First-principles data

Q: What does r2SCAN shifted to the HSE06 gap give for RbPaWO₆ (#74)?
A: The onset of direct absorption at 1 per μm is 3.98 eV, the calculated onset above band gap is 0.61 eV, the onset of direct absorption at 10 per μm is 4.31 eV, the direct absorption at 589 nm is 0.00 per μm and the efficiency of an ideal solar cell 0.5 μm thick by direct absorption is 0.4 %.